Simulation summary

CaLaNi2Sb2 (P63/mmc), 121Sb Mössbauer spectrum by r²SCAN => isomer shift at Sb nuclei (InSb standard) 2.07 mm/s, quadrupolar coupling constant at the Sb nucleus 1.40 mm/s, principal EFG component Vzz at the Sb site -3.20 ×10²¹ V/m², electric field gradient asymmetry η at the antimony nucleus 0.00
BeCr2O4 (Pnma), (201) surface by r2SCAN+U => surface energy 2.0 J m⁻²
NbV5Rh2 (P-4m2) by r²SCAN (remark: metallic, and in good metals electrons carry most of the heat) => ratio of bulk to shear moduli (K/G) 2.11, longitudinal sound velocity vL 6.73 km/s, shear sound velocity 3.63 km/s, mean sound speed 4.05 km/s, Debye temperature θD 500 K, κ_min 1.3 W/(m·K)
GaAl4PSb4 (R3m) by GGA-PBEsol => lowest optical phonon frequency at Γ (imaginary shown as negative) 35.67 1/cm
Pd2AgCuIn (R3m), neutral Ag vacancy, 35-atom cell by r2SCAN+D3(BJ) => density of electronic states g(E) within roughly 0.4 eV on either side of the Fermi level 0.487 states/eV per atom
amorphous Ge0.22S0.78 by r²SCAN (remark: a learned potential made the glass) => static relative permittivity εr 5.263
NbNiGa (F-43m) by r²SCAN => ν of the strongest IR band 271 1/cm, band strength A of the most intense IR absorption 1512 km/mol, combined IR intensity of all vibrational modes 1529 km/mol, highest polar LO phonon frequency 304 1/cm
GeTe (Pnma) by r2SCAN+rVV10 => m*_DOS,h 0.49 m0, VB effective density of states at 300 K 8.7e+18 cm⁻³, valence-band separation Ev1 − Ev2 0.24 eV
UIr3 (Pm-3m) by r²SCAN => U 6d electron count per atom (filled states) 3.3, occupied U 6d band center relative to the Fermi level -4.31 eV, U 5f electron count per atom (filled states) 2.9, occupied U 5f band center relative to the Fermi level -2.05 eV, Ir 5d electron count per atom (filled states) 7.7, occupied Ir 5d band center relative to the Fermi level -3.57 eV
ordered AlP0.4As0.2Sb0.4 (R3m), R3m order with 43% unlike pairs by r²SCAN => cell volume per atom 24 Å³/atom
Mg3VN3 (Cmcm) by r²SCAN => cell volume per atom 12 Å³/atom
InGaVF6 (P312) by r2SCAN+U => √⟨u_c²⟩ of In at 298 K 0.179 angstrom, rms displacement of In perpendicular to c at 298 K 0.176 angstrom, √⟨u_c²⟩ of Ga at 298 K 0.146 angstrom, rms displacement of Ga perpendicular to c at 298 K 0.106 angstrom, √⟨u_c²⟩ of V at 298 K 0.149 angstrom, rms displacement of V perpendicular to c at 298 K 0.106 angstrom
Ca3Pd4In2 (C2/m) by r²SCAN => color coordinate L* 79, redness (a*) 0.00, CIELAB b* 8, chroma (C*ab) 8
(101) NiCu2Zn5 surface (I4/mmm), terminated by Zn over Zn and Cu and, on the other side, terminated by Zn over Cu, Zn and Ni by r²SCAN => avg. surface energy γs 1.50 J m⁻², mean direction-averaged surface stress (tensile positive) 1.4 N/m
chalcopyrite CuAlS2, -3% biaxial strain in the (110) plane by HISS => calculated Eg 3.4 eV [experiment: unstrained CuAlS2 (chalcopyrite, I-42d): band gap 3.49 eV]
(100) schafarzikite-type MnSb2O4 surface, terminated by SbO2 over Sb, from the bulk band edges by HSE => conduction band minimum below the vacuum level 3.7 eV
Ag2GeS3 (Cc) by r²SCAN => electron effective mass m* 0.18 m0
Fe2Co5Ge (Pbam) by HISS => magnetization M 1.9 Bohr magnetons per atom
Sr2Ni3PdSb4 (P-4m2) by r²SCAN => unscreened free-carrier plasma energy ħω_p 4.02 eV, minimum unscreened plasma energy over polarizations 2.95 eV, ħω of the lowest plasmon 14.11 eV, −ε1/ε2 at 633 nm 0.41, absorptance averaged over the solar spectrum in the opaque limit 44 %, luminous transmittance of a 10 nm thick film 48 %
ThTe2I2 (C2/m), at 300 K by r2SCAN+rVV10 => median vg of heat-carrying phonons along the κ_max direction 1.1 km/s, median phonon lifetime (heat-carrying modes, κ_max direction) 21 ps
Ta2V3P2 (C2/m) by r²SCAN => worst-axis resistivity scaling figure of merit ρ0 × λ 15.4 ×10⁻¹⁶ Ω m²
Ba2InGaO5 (Imma), at 300 K by r²SCAN => median mean free path of heat-carrying phonons 3.6 nm, median group velocity vg of the heat carriers 2.4 km/s, median τph (heat carriers) 2.2 ps
Zr2Ni in contact with β-Ga2O3(100) by r²SCAN => interface energy per unit area -3.05 J m⁻²
1L PbI2/1T-TaSe2 interface by r2SCAN+rVV10 => unrelaxed interfacial cleavage energy 0.202 J m⁻², interlayer spacing at the contact 3.533 angstrom, WF of the contact 4.823 eV
(001) ZnNi2O4 surface (I41/a), terminated by 2 O over 2 Ni by r²SCAN => WF 6.1 eV
MnFe3 (Imm2) by r²SCAN => Mn 3d electron count per atom (filled states) 5.7, occupied Mn 3d band center relative to the Fermi level -2.41 eV, Fe 3d electron count per atom (filled states) 6.7, occupied Fe 3d band center relative to the Fermi level -2.68 eV
MoRu6Al5 (Cmmm) by r²SCAN => Mo 4d PDOS at EF (states/eV/Mo atom) 0.26, Ru 4d PDOS at EF (states/eV/Ru atom) 0.86, Al 3p PDOS at EF (states/eV/Al atom) 0.13
Li2CaSiO4 (I-42m) by r²SCAN => high-frequency dielectric constant 2.90, ionic dielectric constant 6.24, optical index n 1.70, n_max − n_min 0.022, R (below Eg) 0.068, electronic polarizability 7.56 Å³ per formula unit
K2ZnSn (Cmcm) by r2SCAN shifted to the HSE06 gap => calculated absorption edge offset above Eg 0.37 eV, photon energy hν at the 10 per micron onset of direct absorption 1.75 eV, optical absorption coefficient for vertical transitions at a wavelength of 589 nm 41 per μm, ideal solar cell efficiency for a 0.5 μm thick absorber with direct absorption only 14.1 %
RuGa2 (Fddd), at 3 GPa by LDA => calculated Eg 0.2 eV [experiment: RuGa2 (Fddd) at ambient pressure: band gap 0.42 eV (thermal gap)]
CoF2 (Fm-3m), (331) surface, ending in half a plane of F over half a plane of Co, half a plane of F and F, from the bulk band edges by r2SCAN+U => surface ionisation energy 7.3 eV
CdIn4Se7 (C2/c) by GW (G0W0@r2SCAN) => calculated smallest direct gap 1.026 eV